First-principles data

Calculations on SrS3 (P-421m) with DFT (r2SCAN) yield a net magnetic moment of 0.00 μB per formula unit.
Calculations on FeCrO3(PO4) (P21) with r²SCAN+U yield a net magnetic moment of 0.00 μB per formula unit.